DFT results

| Formula | Space group | Functional | Lowest optical phonon frequency at Γ (imaginary shown as negative) [1/cm] |
|---|---|---|---|
| NiGa2Al6 | P-62m | HSE06 hybrid DFT | 96.82 |